Computed values

Crystal; Space group; System; Theory; Remark; Result; experiment
P21/c ZrO2(111) on Fm-3m RbF(100); -; -; r²SCAN+rVV10; -; "work of separation 0.501 J/m²; shortest distance across 2.02 Å; interface dipole 1.55 eV"; -
C2 In1 Sb1 Zr4; No. 187; -; r²SCAN; metallic, and in good metals electrons carry most of the heat; "bulk over shear modulus 1.79; longitudinal sound speed 5.69 km/s; transverse sound speed 3.22 km/s; mean sound speed 3.58 km/s; Debye temperature 405 K; minimum lattice thermal conductivity 0.98 W/(m K)"; -
HZO(114) slab; No. 88; outermost layer a half-occupied layer of O, subsurface a half-occupied layer of O and HfZr; r²SCAN; -; "filled surface states above valence top 1.06 eV; tensile surface stress averaged over directions 4.2 N/m"; -
Al8 Fe1 Rh2; No. 71; -; r²SCAN; -; "log moment slope with log volume 1.81; hydrostatic bulk modulus 134 GPa"; -
Cu2 Sn4 Ti1 Zr1; No. 99; -; r²SCAN; -; calculated band gap with spin-orbit coupling 0.00 eV; -
Al5 Nb1 Ni1 Ta1; No. 25; -; r²SCAN; -; formation energy -0.4 eV/atom; -
barium pyrosulfate; No. 2; Ba vacancy, 1h site at (0.5, 0.5, 0.5), under the most favorable growth conditions for the defect; r²SCAN with HSE06 band edges; "further charges may be stable; From another starting structure this defect rearranged the whole cell, so a lower form exists, its energies are upper limits, and its levels may be wrong"; "formation energy with Fermi level at valence band top (charge -1) 3.68 eV; formation energy with Fermi level at valence band top (charge -2) 6.85 eV"; -
Br3 Rb1 V1; No. 194; -; HSE; -; sizes of the largest moments within atomic spheres (V) 2.54 μB; ordered moment 1.5 μB (hexagonal, for V, extrapolated to 0 K)
C3H12AlN; No. 160; 3 GPa; PBEsol+D3(BJ)+SOC; -; volume 7 Å³/atom; -
hexagonal Mn3Ge; P63/mmc; +2.4% biaxial strain in the (11-20) plane; r²SCAN; -; "lattice constant a 5.542 Å; lattice constant c 4.489 Å; density 6.704 g/cm³; mean distance to the nearest neighbour 2.704 Å; shortest distance from Ge to its first shell of neighbours 2.711 Å; longest distance from Ge to its first shell of neighbours 2.781 Å"; unstrained Mn3Ge (D0_19, P63/mmc): a = 5.347 Å (composition Mn3.4Ge)
B2 Pd13; No. 2; -; r²SCAN; -; "shear modulus 41.8 GPa; Young's modulus 116 GPa; Poisson ratio 0.39; density 11 g/cm³; hydrostatic bulk modulus 173 GPa; universal anisotropy index 0.57"; -
Ba2 O5 Sc2; No. 55; calculated at 600 K; r²SCAN; -; "median free path (heat carriers) 11 nm; median speed (heat carriers) 2.8 km/s; median lifetime (heat carriers) 3.6 ps"; -
As1 Cu1 Na2 S4; No. 82; -; r²SCAN; -; mean electron effective mass 2.00 m_e; -
Al1 Cs1 O4 Si1; No. 33; calculated at 300 K; r²SCAN; -; "frequency below which heat is carried in 100 nm grains (50%) 174 cm-1; frequency below which heat is carried in 100 nm grains (90%) 520 cm-1"; -
C9H16B9NO; No. 2; -; r²SCAN+rVV10; -; "mean Bader basin volume (C) 10.9 Å³; mean Bader basin volume (H) 8.4 Å³; mean Bader basin volume (B) 5.8 Å³; mean Bader basin volume (O) 14.2 Å³; mean Bader basin volume (N) 15.2 Å³"; -
C4 Hf3 Zr1; No. 47; -; HSE; -; volume 13 Å³/atom; -
La2NiRh2; Cmce; -; r²SCAN; -; "wavelength (dip in reflectance) 400 nm; reflectance (dip in reflectance) 51 %"; -
B7 N1 P6; No. 119; ε_biax = +3% in the (001) plane; GFN1-xTB (tight binding); -; volume 12 Å³/atom; -
P14 Sr3; No. 14; mobile holes (h⁺); r²SCAN + SOC; -; "highest power factor over relaxation time (300 K) 13 ×10¹⁰ W/(m K² s); highest power factor over relaxation time (900 K) 21 ×10¹⁰ W/(m K² s)"; -
PbC10N2H8Br2; No. 12; -; r²SCAN+rVV10; -; "elastic constant (C44) 0.7 GPa; elastic constant (C55) 9.5 GPa; elastic constant (C66) 2.8 GPa; elastic constant (C15) -6.4 GPa; elastic constant (C25) 0.0 GPa; elastic constant (C35) 0.3 GPa"; -
Cr1 Pd8; No. 139; -; PBEsol+DMFT; not the ground state; "largest lasting moment of a d shell in the paramagnet 4.233 μB; largest instantaneous moment of a d shell 4.337 μB"; -
Be1 Cl4 Na1 Rb1; No. 11; -; r²SCAN+rVV10; -; mean electron effective mass 0.43 m_e; -
Al2 Si4 Ta3; No. 5; -; r²SCAN; -; states at the Fermi level 0.16 per eV per atom; -
Cu1 Ga1 Rh1 Zn1; No. 47; -; r²SCAN; -; "wavelength (dip in reflectance) 520 nm; reflectance (dip in reflectance) 35 %"; -